DFT results

We ran r2SCAN on monoclinic Li₂Ag₄In₃ (C2/m) and found that its magnetic moment is 0.00 μB per formula unit.